| crystal | space group | system | theory | remark | result |
|---|---|---|---|---|---|
| tetragonal intermetallic CrZnAl2 | P4/mmm | - | r2SCAN | - | ε″ (interband, 3 eV) 14; ε″ (interband, 5 eV) 13 |
| tetragonal RbLi2F3 (rubidium lithium fluoride) | I4/mmm | - | DD-RSH-CAM | - | calculated band gap 13.57 eV |
| monoclinic AuAg2LiNa2C6 | C2 | - | r2SCAN+D4 | doubtful: it includes the strain energy of another functional's geometry | formation energy 0.31 eV/atom |
| orthorhombic TlCdScF6 (thallium cadmium scandium fluoride) | Imma | - | r2SCAN | - | EFG Vzz (Tl) -17.0 ×10²¹ V/m²; Tl quadrupolar asymmetry parameter ηQ 0.08; EFG Vzz (Cd) 6.31 ×10²¹ V/m²; Cd quadrupolar asymmetry parameter ηQ 0.81; EFG Vzz (Sc) 1.65 ×10²¹ V/m²; Sc quadrupolar asymmetry parameter ηQ 0.85 |
| monoclinic intermetallic ScPdAu4 | C2/m | - | HSE06 | doubtful: it includes the strain energy of another functional's geometry | formation energy -0.53 eV/atom |
| monoclinic Bi10Mo3O24 (bismuth molybdenum oxide) | C2 | - | r2SCAN | - | refractive index for light polarized at θ = 1° from z and φ = 180° from x 2.243; refractive index for polarisation parallel to the b-axis 2.262; refractive index for light polarized at θ = 89° from z and φ = 0° from x 2.296 |
| rhombohedral B4NP2As | R3m | - | HSE06 | - | me* 0.32 m_0 |
| B2 ScRh | Pm-3m | (221) surface | r2SCAN | - | work function 3.42 eV |
| tetragonal In2GeTe4 | I-42m | holes | r2SCAN+SOC | The undoped crystal's own electrons and holes change the coefficient by 10 μV/K or more up to 10¹⁹ per cm³ at 300 K, up to 10²⁰ at 600 K and up to 10²⁰ at 900 K, and the second set's often at heavier doping and lower temperature too. Those values, of which some even have their sign reversed, hang on the gap, and on giving electrons and holes the same relaxation time. r2SCAN usually makes a gap too narrow. HSE06 gives these bands a gap of 0.29 eV | highest power factor normalised by the relaxation time at 300 K 15 ×10¹⁰ W/(m K² s); highest power factor normalised by the relaxation time at 600 K 31 ×10¹⁰ W/(m K² s); highest power factor normalised by the relaxation time at 900 K 39 ×10¹⁰ W/(m K² s) |
| monoclinic CsNaCdO2 (cesium sodium cadmium oxide) | C2/m | - | PBEsol | - | lowest q = 0 optical phonon frequency ν_opt (minus sign if imaginary) 32.14 1/cm; average ε∞ 4.253; mean long-wavelength refractive index 2.062 |
| monoclinic intermetallic TiNi4Ga | C2/m | - | r2SCAN | - | free-carrier plasma energy without interband screening 3.82 eV; lowest principal unscreened plasma frequency 3.43 eV; lowest plasmon energy ħω_pl 15.16 eV; solar energy absorption of an opaque layer 41 %; luminous transmittance of a 10 nm thick film 18 %; hyperbolic bandwidth 0.00 eV |
| tetragonal intermetallic Ti4NbRu5 | P4/mmm | 99Ru Mössbauer effect | r2SCAN | - | site-averaged isomer shift δIS (rel. to Ru metal) 0.03 mm/s |